Calculated properties

When SnCaGeO5 (C2/c, monoclinic) is calculated with r2SCAN, the unit cell volume (32 atoms) is 411.5 Å³.
We ran PBEsol on B1 YSe and found that its unit cell volume (8 atoms) is 184.4 Å³ and its volume per atom is 23.05 Å³.
When MnFePtNi5 (Immm) is calculated with PBEsol, the unit cell volume is 365.1 Å³, the number of formula units Z is 4 and the volume per atom is 11.41 Å³.
When Al2Ca5 (Ibam, orthorhombic) is calculated with r2SCAN, the unit cell volume is 896.0 Å³ and the number of formula units Z is 4.
When CrWV3 (C2/m, monoclinic) is calculated with r2SCAN, the unit cell volume is 267.0 Å³ and the number of atoms in the cell is 20.
When ZnCoCa2O2S2 (P3m1, trigonal) is calculated with CHGNet 0.3.0 (machine-learned potential), the unit cell volume is 138.2 Å³ and the number of formula units Z is 1.
When GaCu5Zr (P4/mmm, tetragonal) is calculated with r²SCAN+SOC, the unit cell volume is 101.7 Å³ and the number of formula units Z is 1.
When NdSc(BH4)6 (Fm-3) is calculated with r²SCANh, the unit cell volume is 1295 Å³ and the number of atoms in the cell is 128.